Simulation summary

We ran r²SCAN on Al2SnO4F2 (space group Pnma) and found that its rms atomic displacement of aluminum per Cartesian direction at 298 K is 0.065 angstrom, its rms atomic displacement of tin per Cartesian direction at 298 K is 0.062 angstrom, its rms atomic displacement of oxygen per Cartesian direction at 298 K is 0.075 angstrom and its rms atomic displacement of fluorine per Cartesian direction at 298 K is 0.090 angstrom.

When Sr<sub>3</sub>LaMnCrO<sub>8</sub> (space group Amm2) is calculated with r²SCAN+U, the rms atomic displacement of strontium per Cartesian direction at 298 K is 0.071 angstrom, the rms atomic displacement of lanthanum per Cartesian direction at 298 K is 0.068 angstrom, the rms atomic displacement of manganese per Cartesian direction at 298 K is 0.053 angstrom, the rms atomic displacement of chromium per Cartesian direction at 298 K is 0.055 angstrom and the rms atomic displacement of oxygen per Cartesian direction at 298 K is 0.082 angstrom.